Computed values

| Crystal | Symmetry | Theory | Result |
|---|---|---|---|
| LiYMgWN4 | Pc | r²SCAN, harmonic | lowest optical phonon at Γ (negative if imaginary) by r2SCAN 93 cm⁻¹; highest phonon at Γ without the LO shift by r2SCAN 903 cm⁻¹; lowest phonon among the waves that double the cell (negative if imaginary) by r2SCAN 41 cm⁻¹; most imaginary phonon (negative, or 0 if there is none) by r2SCAN 0 cm⁻¹; top of the phonon spectrum by r2SCAN 922 cm⁻¹; mean phonon frequency by r2SCAN 395 cm⁻¹ |
| Ba2 Si1 Te4 | No. 11 | r²SCAN, harmonic | lowest optical phonon at Γ (negative if imaginary) by r2SCAN -13 cm⁻¹; highest phonon at Γ without the LO shift by r2SCAN 361 cm⁻¹; lowest phonon among the waves that double the cell (negative if imaginary) by r2SCAN -4 cm⁻¹; most imaginary phonon (negative, or 0 if there is none) by r2SCAN -13 cm⁻¹; top of the phonon spectrum by r2SCAN 370 cm⁻¹ |
| Be1 Ni4 Si1 | No. 123 | r²SCAN, harmonic | lowest optical phonon at Γ (negative if imaginary) by r2SCAN 128 cm⁻¹; highest phonon at Γ without the LO shift by r2SCAN 536 cm⁻¹; lowest phonon among the waves that double the cell (negative if imaginary) by r2SCAN 55 cm⁻¹; most imaginary phonon (negative, or 0 if there is none) by r2SCAN 0 cm⁻¹; top of the phonon spectrum by r2SCAN 547 cm⁻¹; mean phonon frequency by r2SCAN 271 cm⁻¹ |
| pyrochlore indium digermanate | - | r²SCAN, harmonic | lowest optical phonon at Γ (negative if imaginary) by r2SCAN 52 cm⁻¹; highest phonon at Γ without the LO shift by r2SCAN 818 cm⁻¹; lowest phonon among the waves that double the cell (negative if imaginary) by r2SCAN 49 cm⁻¹; most imaginary phonon (negative, or 0 if there is none) by r2SCAN 0 cm⁻¹; top of the phonon spectrum by r2SCAN 845 cm⁻¹; mean phonon frequency by r2SCAN 385 cm⁻¹ |
| AsF5 | I4/m | r²SCAN+rVV10, harmonic | lowest optical phonon at Γ (negative if imaginary) by r2SCAN -99 cm⁻¹; highest phonon at Γ without the LO shift by r2SCAN 773 cm⁻¹; lowest phonon among the waves that double the cell (negative if imaginary) by r2SCAN -89 cm⁻¹; most imaginary phonon (negative, or 0 if there is none) by r2SCAN -99 cm⁻¹; top of the phonon spectrum by r2SCAN 823 cm⁻¹ |